Computed values

We ran r2SCAN meta-GGA on L12 TiIr3 [Pm-3m] and found that its ΔH_f is -0.78 eV/atom. When La8O5N3 [#166] is calculated with r2SCAN meta-GGA, the ΔH_f is -2.55 eV/atom. When IrTl2RbBr6 [#59] is calculated with r2SCAN+rVV10, the ΔH_f is -0.87 eV/atom. When La8Li2Si6O25 [#143] is calculated with r2SCAN meta-GGA, the ΔH_f is -3.42 eV/atom. When Mg2Zr4Ti [Cmmm] is calculated with r2SCAN meta-GGA, the ΔH_f is 0.08 eV/atom. We ran r2SCAN+rVV10 on CuBe3AlTe5 [P1] and found that its ΔH_f is -0.42 eV/atom. We ran LAK on Pb4AlCu3Ca2 [#115] (remark: doubtful: it includes the strain energy of another functional's geometry) and found that its ΔH_f is 0.01 eV/atom. We ran DFT-LDA on Mg2BaP2 [#139] and found that its ΔH_f is -0.95 eV/atom. We ran r2SCAN+rVV10 on Th3Pd5-type Er3Si5 and found that its ΔH_f is -0.73 eV/atom. We ran r2SCAN+rVV10 on RhSr2N [#123] and found that its ΔH_f is -0.56 eV/atom. When PtCoRuNb [#47] is calculated with HSE06 hybrid DFT (remark: doubtful: it includes the strain energy of another functional's geometry), the ΔH_f is -0.32 eV/atom. When Y2CClF [#160] is calculated with r2SCAN+rVV10, the ΔH_f is -2.27 eV/atom. When ScBiTe3 [#186] is calculated with r2SCAN+rVV10, the ΔH_f is -0.83 eV/atom. When CaPtGa6 [P4/mmm] is calculated with optB86b-vdW (remark: doubtful: it includes the strain energy of another functional's geometry), the ΔH_f is -0.47 eV/atom. We ran r2SCAN meta-GGA on HgZn4S2Te3 [R3m] and found that its ΔH_f is -0.54 eV/atom. When LaZrNi2Ge2 [P-3m1] is calculated with GGA-PBEsol, the ΔH_f is -0.81 eV/atom.